r²SCAN gives Pt2InBi in P-6m2 a volume of the unit cell (4 atoms) of 86.20 Å³ and a volume per atom of 21.55 Å³.